{"compound": "Sr₂Zn₃Ga₄Ge (strontium zinc gallium germanide)", "space_group": "P-4m2, No. 115", "method": "r2SCAN meta-GGA", "heat of formation [eV/atom]": -0.4}
{"compound": "WFeNi₂ intermetallic", "space_group": "I-4m2, No. 119", "method": "r2SCAN meta-GGA", "imaginary part of the dielectric constant due to interband transitions at 0.5 eV": 49, "imaginary part of the dielectric constant due to interband transitions at 0.75 eV": 39, "imaginary part of the dielectric constant due to interband transitions at 1 eV": 35, "imaginary part of the dielectric constant due to interband transitions at 1.25 eV": 33, "imaginary part of the dielectric constant due to interband transitions at 1.5 eV": 31, "imaginary part of the dielectric constant due to interband transitions at 2 eV": 30}